Calculations on ordered Hg0.5Zn0.5Se (P-4m2, no. 115) with HLE17 yield a hole mass (harmonic mean over directions) of 0.198 m_e.